* Ta2Fe11Al13 (space group P1): the learned potential PET-OMATPES, at its own relaxed structure and not DFT's MLIP-relaxed volume 13.48 A^3/atom, MLIP formation energy (MLIP-relaxed structures) -0.173 eV atom⁻¹, energy relative to competing phases from a machine-learning potential at its own optimized geometries 107 meV/atom
* LaAsS3 (space group Cc): the learned potential PET-MAD, at its own relaxed structure and not DFT's MLIP-relaxed volume 23.52 A^3/atom, MLIP formation energy (MLIP-relaxed structures) -1.328 eV atom⁻¹, energy relative to competing phases from a machine-learning potential at its own optimized geometries 38 meV/atom
* Cu2TaO4 (space group P-1): the learned potential PET-MAD, at its own relaxed structure and not DFT's MLIP-relaxed volume 12.83 A^3/atom, MLIP formation energy (MLIP-relaxed structures) -1.685 eV atom⁻¹, energy relative to competing phases from a machine-learning potential at its own optimized geometries 173 meV/atom